First-principles data

crystal; space group; theory; DOS at E_F [per eV per atom]
monoclinic CuTc₃Ce₂; No. 12; DFT (r2SCAN); 1.03
trigonal ZnPt₂Sc₃; No. 164; DFT (r2SCAN); 0.57
tetragonal CrMnN₂; No. 122; DFT (r2SCAN); 0.14
cubic NiCoV₆; No. 200; DFT (r2SCAN); 0.98
orthorhombic Zr₂BC; No. 63; DFT (r2SCAN); 0.33
tetragonal RhRuLaSi₂; No. 119; DFT (r2SCAN); 0.47
tetragonal Al₅Sc₄Ca; No. 123; DFT (r2SCAN); 0.43
Nb4ZnC2As; P-6m2; DFT (r2SCAN); 0.33
tetragonal AuTiZr₂C; No. 123; DFT (r2SCAN); 0.41
tetragonal Pt₇HfCa₂As₃; No. 119; DFT (r2SCAN); 0.29
orthorhombic PdNi; No. 51; DFT (r2SCAN); 0.87
tetragonal Sc₅CS₄; No. 139; DFT (r2SCAN); 0.37